compound & symmetry & functional & m*$_{DOS}$ (electrons) [m₀] & conduction-band effective DOS at room temperature [cm^-3] & energy separation to the next conduction band [eV] & m$_h$* [m₀] & valence band DOS mass [m₀] & 300 K effective density of valence-band states N$_V$ [cm^-3] \\
\hline
K$_2$GaB$_5$O$_{10}$·4H$_2$O & C222$_1$, orthorhombic & r²SCAN & 0.58 & 1.1e+19 & 0.51 & 8.4 & 9.4 & 7.3e+20 \\